{"compound": "triclinic PbSe3Ti", "space_group": "#2", "method": "PET-MAD-S 1.6 (machine-learned potential)", "unit cell volume (Z = 2) [Å³]": 262.2, "volume per atom [Å³]": 26.22}
{"compound": "cubic SSe3Y4", "space_group": "#221", "method": "GGA-PBEsol", "unit cell volume [Å³]": 178.8, "number of atoms in the cell": 8, "volume per atom [Å³]": 22.35}
{"compound": "orthorhombic CoCuTiW", "space_group": "#47", "method": "GGA-PBEsol", "unit cell volume [Å³]": 51.82, "number of atoms in the cell": 4}
{"compound": "tetragonal Re3Si5U2", "space_group": "#128", "method": "r²SCAN", "unit cell volume [Å³]": 660.8, "number of formula units Z": 4, "volume per atom [Å³]": 16.52}
{"compound": "Hf3AuN", "space_group": "Pm-3m", "method": "r²SCAN", "unit cell volume [Å³]": 84.30, "number of atoms in the cell": 5}
{"compound": "orthorhombic Ba3O8Sr", "space_group": "#69", "method": "HSE", "unit cell volume [Å³]": 838.5, "number of atoms in the cell": 48, "volume per atom [Å³]": 17.47}
{"compound": "monoclinic As2CuNa5", "space_group": "#12", "method": "r²SCAN", "unit cell volume [Å³]": 356.5, "number of atoms in the cell": 16, "volume per atom [Å³]": 22.28}
{"compound": "BaLaFe2O6", "space_group": "R32", "method": "PET-OMat-S (machine-learned potential)", "unit cell volume (hexagonal axes, Z = 3) [Å³]": 379.7}
{"compound": "hexagonal HfP2Ti", "space_group": "#186", "method": "r²SCAN", "unit cell volume [Å³]": 134.0, "number of formula units Z": 2, "volume per atom [Å³]": 16.75}
{"compound": "hexagonal LiPSr", "space_group": "#187", "method": "PET-OMat-S (machine-learned potential)", "unit cell volume [Å³]": 67.79, "number of formula units Z": 1}
{"compound": "cubic BRu6Sc2", "space_group": "#225", "method": "SOGGA", "unit cell volume (Z = 4) [Å³]": 497.1}
{"compound": "cubic Al2Pd", "space_group": "#225", "method": "r2SCAN-L", "unit cell volume [Å³]": 206.3, "number of atoms in the cell": 12, "volume per atom [Å³]": 17.19}
{"compound": "trigonal potassium germanium fluoride", "method": "LDA", "unit cell volume (Z = 1) [Å³]": 115.3}
{"compound": "La3AlO", "space_group": "Pm-3m", "method": "GGA-PBEsol", "unit cell volume [Å³]": 122.8, "number of atoms in the cell": 5}
{"compound": "Ba2CrO5", "space_group": "C2/m", "method": "r2SCAN0", "unit cell volume [Å³]": 577.0, "number of atoms in the cell": 32}
{"compound": "monoclinic C5NbZr5", "space_group": "#12", "method": "r²SCAN", "unit cell volume (Z = 2) [Å³]": 304.3}
{"compound": "tetragonal Al3CoPt2", "space_group": "#123", "method": "SevenNet-l3i5 (machine-learned potential)", "unit cell volume (Z = 1) [Å³]": 81.96, "volume per atom [Å³]": 13.66}
{"compound": "tetragonal Mo4Nb5", "space_group": "#139", "method": "r²SCAN", "unit cell volume (18 atoms) [Å³]": 302.6}
{"compound": "orthorhombic B3N4Sc", "space_group": "#44", "method": "LDA", "unit cell volume (Z = 2) [Å³]": 154.8}
{"compound": "trigonal As5K3O9", "space_group": "#157", "method": "MACE-MPA-0 (machine-learned potential)", "unit cell volume (17 atoms) [Å³]": 358.8}
{"compound": "trigonal Mg2STe", "space_group": "#156", "method": "GGA-PBEsol", "unit cell volume [Å³]": 220.4, "number of formula units Z": 2}
{"compound": "orthorhombic Cs2MgSe8Sn3", "space_group": "#19", "method": "revPBE+D3", "unit cell volume [Å³]": 1818, "number of formula units Z": 4}
{"compound": "C4H11NO2Te", "space_group": "Pmn21", "method": "r2SCAN+D3(BJ)", "unit cell volume [Å³]": 342.2, "number of formula units Z": 2, "volume per atom [Å³]": 9.006}
{"compound": "orthorhombic diantimony trisulfide", "space_group": "#62", "method": "PET-OMAD-S+D3(BJ) (machine-learned potential)", "unit cell volume [Å³]": 435.3, "number of atoms in the cell": 20}